Calculated properties

Calculations on Bi3TeSe6 (P21/m, No. 11) with r2SCAN+rVV10 yield a Drude plasma energy ħΩ_p of 1.80 eV, an rms band velocity at the Fermi level of 8.64 ×10⁵ m/s, an electrical resistivity times electron MFP of 134 ×10⁻¹⁶ Ω m², a lowest Drude plasma frequency of 0.16 eV, a largest principal plasma frequency of 3.10 eV and a resistivity × MFP along the best axis of 45.3 ×10⁻¹⁶ Ω m². With r2SCAN, we obtain for SrNi2BiSb (P21/m, No. 11) a Drude plasma energy ħΩ_p of 3.53 eV, an rms band velocity at the Fermi level of 4.31 ×10⁵ m/s, an electrical resistivity times electron MFP of 18.6 ×10⁻¹⁶ Ω m², a lowest Drude plasma frequency of 2.16 eV, a largest principal plasma frequency of 4.06 eV and a resistivity × MFP along the best axis of 14.2 ×10⁻¹⁶ Ω m². With r2SCAN, we obtain for Mg2Ni3Ga4 (Fmmm, No. 69) a Drude plasma energy ħΩ_p of 4.94 eV, an rms band velocity at the Fermi level of 5.15 ×10⁵ m/s, an electrical resistivity times electron MFP of 11.6 ×10⁻¹⁶ Ω m², a lowest Drude plasma frequency of 3.86 eV, a largest principal plasma frequency of 6.25 eV and a resistivity × MFP along the best axis of 7.81 ×10⁻¹⁶ Ω m². Calculations on Sr3Cu2IrO9 (P-3m1, No. 164) with r2SCAN yield a Drude plasma energy ħΩ_p of 0.67 eV, an rms band velocity at the Fermi level of 1.21 ×10⁵ m/s, an electrical resistivity times electron MFP of 168 ×10⁻¹⁶ Ω m², a lowest Drude plasma frequency of 0.21 eV, a largest principal plasma frequency of 0.81 eV and a resistivity × MFP along the best axis of 119 ×10⁻¹⁶ Ω m². Calculations on m-TaS3 with r2SCAN+rVV10 yield a Drude plasma energy ħΩ_p of 2.08 eV, an rms band velocity at the Fermi level of 5.63 ×10⁵ m/s, an electrical resistivity times electron MFP of 64.0 ×10⁻¹⁶ Ω m², a lowest Drude plasma frequency of 0.23 eV, a largest principal plasma frequency of 3.55 eV and a resistivity × MFP along the best axis of 22.0 ×10⁻¹⁶ Ω m². Calculations on Fe2CoPtN (P4/mmm) with r2SCAN yield a Drude plasma energy ħΩ_p of 3.51 eV, an rms band velocity at the Fermi level of 3.07 ×10⁵ m/s, an electrical resistivity times electron MFP of 13.8 ×10⁻¹⁶ Ω m², a lowest Drude plasma frequency of 3.33 eV, a largest principal plasma frequency of 3.59 eV and a resistivity × MFP along the best axis of 13.1 ×10⁻¹⁶ Ω m². Calculations on SrPt2AlSi (P4/nmm, No. 129) with r2SCAN yield a Drude plasma energy ħΩ_p of 4.91 eV, an rms band velocity at the Fermi level of 5.56 ×10⁵ m/s, an electrical resistivity times electron MFP of 11.9 ×10⁻¹⁶ Ω m², a lowest Drude plasma frequency of 3.81 eV, a largest principal plasma frequency of 5.37 eV and a resistivity × MFP along the best axis of 9.82 ×10⁻¹⁶ Ω m². Calculations on MnIr2Pt (P4/mmm) with r2SCAN yield a Drude plasma energy ħΩ_p of 4.80 eV, an rms band velocity at the Fermi level of 4.30 ×10⁵ m/s, an electrical resistivity times electron MFP of 10.3 ×10⁻¹⁶ Ω m², a lowest Drude plasma frequency of 4.75 eV, a largest principal plasma frequency of 4.91 eV and a resistivity × MFP along the best axis of 9.91 ×10⁻¹⁶ Ω m². With r2SCAN, we obtain for BaPdCuSi2 (I-4m2) a Drude plasma energy ħΩ_p of 4.83 eV, an rms band velocity at the Fermi level of 5.80 ×10⁵ m/s, an electrical resistivity times electron MFP of 13.4 ×10⁻¹⁶ Ω m², a lowest Drude plasma frequency of 4.61 eV, a largest principal plasma frequency of 5.24 eV and a resistivity × MFP along the best axis of 13.0 ×10⁻¹⁶ Ω m². Calculations on Hf2Pd3Zn (P4mm, No. 99) with r2SCAN yield a Drude plasma energy ħΩ_p of 3.54 eV, an rms band velocity at the Fermi level of 4.63 ×10⁵ m/s, an electrical resistivity times electron MFP of 19.6 ×10⁻¹⁶ Ω m², a lowest Drude plasma frequency of 2.61 eV, a largest principal plasma frequency of 3.92 eV and a resistivity × MFP along the best axis of 15.9 ×10⁻¹⁶ Ω m². With r2SCAN, we obtain for Ti3Ni3Pd (P63/m) a Drude plasma energy ħΩ_p of 2.06 eV, an rms band velocity at the Fermi level of 1.53 ×10⁵ m/s, an electrical resistivity times electron MFP of 20.7 ×10⁻¹⁶ Ω m², a lowest Drude plasma frequency of 2.01 eV, a largest principal plasma frequency of 2.17 eV and a resistivity × MFP along the best axis of 20.1 ×10⁻¹⁶ Ω m². Calculations on ScCoCuGa (F-43m) with r2SCAN yield a Drude plasma energy ħΩ_p of 3.87 eV, an rms band velocity at the Fermi level of 4.38 ×10⁵ m/s and an electrical resistivity times electron MFP of 15.7 ×10⁻¹⁶ Ω m².